First-principles data

## Nb<sub>5</sub>Se<sub>4</sub> (space group I4/m, tetragonal), dilute Sn solute
DFT (r2SCAN) results
remark: it replaces Se; with a chemical potential of -1.76 eV for the replaced atom
ΔH<sub>sol</sub> (elemental solute reference): -0.09 eV

## Ti<sub>3</sub>W (space group Fm-3m, cubic), dilute Zr solute
DFT (r2SCAN) results
remark: it replaces W; with a chemical potential of -0.11 eV for the replaced atom
ΔH<sub>sol</sub> (elemental solute reference): 0.24 eV

## GeZr<sub>3</sub> (space group P4<sub>2</sub>/n, tetragonal), dilute Ga solute
DFT (r2SCAN) results
remark: it replaces Ge; with a chemical potential of -2.42 eV for the replaced atom
ΔH<sub>sol</sub> (elemental solute reference): -1.52 eV

## SiTi<sub>5</sub> (space group R32, rhombohedral), dilute Au solute
DFT (r2SCAN) results
remark: it replaces Si; with a chemical potential of -2.14 eV for the replaced atom
ΔH<sub>sol</sub> (elemental solute reference): -1.16 eV